- La11AgAl6B60 in P4/mmm: DFT-PBEsol conventional cell volume 861.1 Å³, number of atoms in the cell 78, volume per atom 11.04 Å³
- InGa2As2P in P3m1: PBEsol+D3(BJ) conventional cell volume (Z = 1) 138.8 Å³, volume per atom 23.13 Å³
- Bi2Fe4O9 in Pbam: optB88-vdW conventional cell volume (Z = 2) 408.6 Å³
- B2 TiAu in Pm-3m: DFT-PBEsol conventional cell volume 33.46 Å³, number of atoms in the cell 2
- CaMg2P2O8 in P-3: MACE-MPA-0 (machine-learned potential) conventional cell volume 179.9 Å³, number of formula units Z 1
- Al3AsS3 in Cm: hybrid DFT (HSE06) conventional cell volume 315.1 Å³, number of atoms in the cell 14
- HgPb2SnS4 in P2/m: DFT-PBEsol conventional cell volume 189.8 Å³, number of atoms in the cell 8
- Y2GeSnO7 in Cm: DFT-PBE conventional cell volume 337.5 Å³, number of formula units Z 2, volume per atom 15.34 Å³
- Zr3TiS8 in I-42m: MACE-MPA-0 (machine-learned potential) conventional cell volume 498.0 Å³, number of formula units Z 2, volume per atom 20.75 Å³
- Pd2InSb in P4/mmm: PET-OMat-S (machine-learned potential) conventional cell volume 75.71 Å³, number of formula units Z 1
- MgAlB4 in P6/mmm: DFT-PBEsol conventional cell volume 53.26 Å³, number of formula units Z 1, volume per atom 8.877 Å³
- Ba3SnS5 in P4/ncc: DFT (r2SCAN) conventional cell volume 1054 Å³, number of atoms in the cell 36, volume per atom 29.28 Å³
- CsKLaBiTe4 in P2/m: PET-OMat-S+D3(BJ) (machine-learned potential) conventional cell volume (8 atoms) 316.8 Å³, volume per atom 39.60 Å³
- ZnGa2Te4 (zinc gallium telluride) in R-3m: r2SCAN+D3(BJ) conventional cell volume (hexagonal axes, 21 atoms) 624.7 Å³
- NiZnSe2 in R-3m: DFT-PBE conventional cell volume (hexagonal axes) 208.7 Å³, number of formula units Z 3
- ScCr6IrTe12 in P-31m: DFT (r2SCAN) conventional cell volume (Z = 1) 513.0 Å³